Compound; Space group; Case; Theory; Remark; Result
V3Te4; C2/m, no. 12; -; r2SCAN; -; net magnetic moment 1.00 μB per atom
MgPdF6; P-31c; holes; HSE06 + spin-orbit coupling; The holes are so heavy that they may hop rather than move in bands, which the calculation assumes; "Seebeck coefficient at 300 K (doping 1e+18 per cm³) 783 μV/K; Seebeck coefficient at 300 K (doping 1e+19 per cm³) 585 μV/K; Seebeck coefficient at 300 K (doping 1e+20 per cm³) 386 μV/K; Seebeck coefficient at 300 K (doping 1e+21 per cm³) 189 μV/K"